1. FeNbO4 [P2_12_12]: r2SCAN+U cell volume V (Z = 2) 131.9 Å³, volume per atom 10.99 Å³
2. hcp Ru [P63/mmc]: PET-OMAD-S (machine-learned potential) cell volume V 26.62 Å³, number of atoms in the cell 2, volume per atom 13.31 Å³
3. half-Heusler LiCdP: r2SCAN cell volume V 226.4 Å³, number of formula units Z 4, volume per atom 18.87 Å³
4. La4ScAu2Bi [I4/mcm]: r2SCAN+rVV10 cell volume V (32 atoms) 939.8 Å³